Ir2 N1 P3 (space group P2₁, no. 4) | GGA-PBEsol | unit cell volume (12 atoms): 164.2 Å³